DFT results

We ran r2SCAN+D3(BJ) on In$_{6}$Te$_{3}$SeS$_{2}$ [#1] and found that its average distance d$_{avg}$ from S to the 3 nearest atoms is 2.585 angstrom.

We ran HSE06 on a learned potential's paths on Sr$_{i}$ migration in Sr$_{3}$SmRhO$_{6}$ [#167] (ion charge: 2, path: the easiest) and found that its migration energy ΔE$_{m}$ is 0.29 eV.

When PdCoFe$_{4}$ [#123] is calculated with SevenNet-l3i5 (machine-learned potential) (remark: doubtful: it relaxed to a cell whose proportions differ from the given one's by over 8%), the enthalpy of formation is -0.20 eV atom⁻¹.

When AcNi2B2C [I4/mmm] is calculated with r²SCAN, the enthalpy of formation is -0.35 eV atom⁻¹.

When Gd$_{2}$Ni$_{2}$Cu [#71] is calculated with r²SCAN, the real part of the dielectric constant at a wavelength of 633 nm is -1.3 and the imaginary relative permittivity (2nk) at 633 nm is 21.

We ran r2SCAN+rVV10 on C$_{16}$H$_{14}$F$_{3}$NO$_{3}$ [#2] and found that its EFG tensor eigenvalue V$_{zz}$ for N is -13.5 ×10²¹ V/m², its EFG asymmetry parameter η at the N site is 0.66, its magnitude of C$_{Q}$(N) is 6.67 MHz and its highest N NQR frequency is 6.11 MHz.

When CsCeCdSe3 [Cmcm] is calculated with rev-vdW-DF2, the enthalpy of formation is -1.34 eV atom⁻¹.

We ran r²SCAN on L12 Mn$_{3}$Ir and found that its Raman scattering efficiency of the most intense mode is 0 ×10⁻⁹ per cm per sr and its total Raman scattering efficiency is 0 ×10⁻⁹ per cm per sr.

When WIrCu$_{4}$ [#216] is calculated with HSE, the enthalpy of formation is 0.21 eV atom⁻¹.

We ran r²SCAN on Sc$_{6}$Pd$_{5}$In [#71] and found that its real part of the dielectric constant at a wavelength of 633 nm is -3.3 and its imaginary relative permittivity (2nk) at 633 nm is 6.8.

We ran r2SCAN shifted to the HSE06 gap on Rb$_{7}$NaZn$_{2}$O$_{6}$ [#2] and found that its real part of the refractive index at 589 nm with the electric field 22° off the b axis is 1.74, its principal refractive index at 589 nm (axis inclined 22° to c) is 1.81 and its refractive index at 589 nm in a direction 36° from the a axis is 1.82.

We ran r2SCAN+rVV10 on BaLaMnTe$_{4}$ [#11] and found that its C$_{11}$ is 62.6 GPa, its C$_{12}$ is 20.0 GPa, its C$_{13}$ is 22.2 GPa, its C$_{22}$ is 76.3 GPa, its C$_{23}$ is 19.7 GPa and its C$_{33}$ is 58.7 GPa.